Calculated properties

When titanium oxyfluoride (TiOF$_2$) (I4cm) is calculated with r2SCAN meta-GGA, the magnetic moment is 0.00 μB/formula unit. We ran r2SCAN meta-GGA on Ga$_3$ZrO$_6$ (R-3) and found that its total magnetization per formula unit is 0.00 Bohr magnetons. When La$_3$TiO$_6$ (P3m1) is calculated with DFT (PBE) (remark: another spin order may be lower), the magnetic moment is 1.0 μB/formula unit. We ran r2SCAN+rVV10 on PuSBr (Pmmn) and found that its total magnetization per formula unit is 0.00 Bohr magnetons. When LaLu2Cu3Si3 (P-6m2) is calculated with r2SCAN meta-GGA, the total magnetic moment is 0.00 μB/formula unit. We ran r2SCAN+rVV10 on Mg$_3$HgSe$_4$ (P-43m) and found that its net magnetic moment is 0.00 μB/formula unit. When GdAuSc$_2$O$_4$ (P4/mmm) is calculated with DFT (PBE), the total magnetization per formula unit is 0.00 Bohr magnetons. We ran r2SCAN+rVV10 on triclinic AgBe6Au11O24 (P-1) and found that its magnetic moment is 0.00 μB/formula unit. When Ru$_3$Co$_2$Ni (P-3m1) is calculated with DFT (PBE) (remark: another spin order may be lower), the total spin moment per formula unit is 3.04 μB. When TiVWFe$_7$Co$_2$ (Cm) is calculated with DFT (PBEsol) (remark: another spin order may be lower), the total magnetic moment per formula unit is 5.68 μB. When BaYPd2 (Pmmn) is calculated with r2SCAN meta-GGA, the magnetic moment per formula unit is 0.00 μB. When CuMn4FeS8 (F-43m) is calculated with DFT (PBEsol) (remark: another spin order may be lower), the total magnetic moment is 7.55 μB per formula unit. When ReRh$_2$Ir (P4mm) is calculated with r2SCAN meta-GGA, the net magnetic moment is 0.00 μB/formula unit. We ran HSE12s on BaPtMnGa (Cm) (remark: another spin order may be lower) and found that its net moment is 4.27 μB/formula unit. When YBi$_2$Mn$_3$O$_{11}$ (Pn-3) is calculated with HSE06 hybrid DFT (remark: the magnetic order is undecided), the total spin moment per formula unit is 8.00 μB. When LiCo$_4$PBi$_2$ (P4/mmm) is calculated with DFT (PBEsol) (remark: doubtful), the total spin moment is 0.30 μB per formula unit. We ran PBE+U on Mn$_{11}$ZnO$_{16}$ (C2) (remark: another spin order may be lower) and found that its total magnetization per formula unit is 5.01 Bohr magnetons. When orthorhombic samarium chromite is calculated with SCAN (remark: in its own antiferromagnetic order; 4f moments left out), the magnetic moment per formula unit is 0.00 μB. We ran r2SCAN meta-GGA on Li2RhIr (P-6m2) (remark: the magnetic order is undecided) and found that its magnetic moment per formula unit is 0.27 μB. We ran r2SCAN+U on RuVO$_5$ (Cmcm) and found that its magnetic moment is 0.00 μB/formula unit. We ran r2SCAN meta-GGA on Co$_2$NiAg$_3$ (P3m1) (remark: another spin order may be lower) and found that its total magnetic moment per formula unit is 4.49 μB. When LuSc$_3$O$_6$ (Pcca) is calculated with r2SCAN meta-GGA, the total magnetic moment is 0.00 μB per formula unit. When CoCr$_2$Se$_4$ (C2/m) is calculated with HISS (remark: other calculations of this phase find no net moment), the magnetic moment per formula unit is 7.01 μB. We ran DFT (PBE) on YTiPt$_2$ (Fm-3m) and found that its magnetic moment per formula unit is 0.00 μB.